PBEsol on HSE06 bands+SOC gives LiHfRhSi (space group F-43m) a hole mobility at 300 K averaged over x, y and z of 62.03 cm² V⁻¹ s⁻¹.